glassy Se51Te40P9 | r2SCAN+rVV10 (remark: a learned potential made the glass) | harmonic vibrational heat capacity per unit mass at 500 K: 0.261 J g⁻¹ K⁻¹ | harmonic vibrational heat capacity per unit mass at 600 K: 0.262 J g⁻¹ K⁻¹
glassy Te59.3Se16.7Sb14Ga10 | r2SCAN+D3 (remark: a learned potential made the glass) | per-atom formation energy: -0.088 eV/atom